DFT results

Task: estimate the DFT (r2SCAN) result for AlAgMg₆ (I4/mmm, #139).
Answer: unit cell volume (16 atoms) 329.9 Å³ and volume per atom 20.62 Å³

Q: What does MACE-MPA-0 (machine-learned potential) give for RbGaSiO4 (P63)?
A: The unit cell volume is 226.8 Å³ and the number of formula units Z is 2.

Task: estimate the HSEsol result for Bi₃Zr₄Ti₄Sb (Amm2, #38).
Answer: unit cell volume (24 atoms) 504.9 Å³

Q: What does hybrid DFT (HSE06) give for OsSrK₂O₆ (Fm3̄m, #225)?
A: The unit cell volume is 632.4 Å³ and the number of formula units Z is 4.

Q: What does DFT (r2SCAN) give for ordered Ga₀.₃₇₅Al₀.₆₂₅As₀.₅Sb₀.₅ (R3m, #160)?
A: The unit cell volume (hexagonal axes) is 1249 Å³ and the number of atoms in the cell is 48.

Q: What does r²SCAN+rVV10 give for Pb₂TeO₅ (C2/c, #15)?
A: The unit cell volume is 465.9 Å³ and the number of formula units Z is 4.

Q: What does rVV10 give for witherite (BaCO3) (Pnma)?
A: The unit cell volume (20 atoms) is 306.8 Å³ and the volume per atom is 15.34 Å³.

Q: What does DFT (r2SCAN) give for Lu3ZrAs4 (Cmmm)?
A: The unit cell volume is 352.4 Å³ and the number of atoms in the cell is 16.

Q: What does optB88-vdW give for MnBaP (P4/nmm, #129)?
A: The unit cell volume is 146.3 Å³ and the number of atoms in the cell is 6.

Task: estimate the r²SCAN+rVV10 result for WC-type ZrS.
Answer: unit cell volume 35.52 Å³, number of formula units Z 1 and volume per atom 17.76 Å³

Task: estimate the DFT (r2SCAN) result for YN (P6₃/mmc, #194).
Answer: unit cell volume (4 atoms) 68.60 Å³ and volume per atom 17.15 Å³

Q: What does DFT (PBEsol) give for NbHf₃C₄ (P6₃/mmc, #194)?
A: The unit cell volume (16 atoms) is 190.2 Å³.

Q: What does r²SCAN+SOC give for InZrHf (I4mm, #107)?
A: The unit cell volume (Z = 2) is 133.6 Å³.

Task: estimate the rMS-RPBEl result for ordered Ga₀.₈Al₀.₂P₀.₈As₀.₂ (Imm2, #44).
Answer: unit cell volume 425.2 Å³ and number of atoms in the cell 20

Task: estimate the DFT (r2SCAN) result for HfAuZn2 (F-43m).
Answer: unit cell volume 266.0 Å³ and number of atoms in the cell 16

Q: What does DFT (r2SCAN) give for Nb₂PdTlO₈ (P1̄, #2)?
A: The unit cell volume is 148.8 Å³, the number of atoms in the cell is 12 and the volume per atom is 12.40 Å³.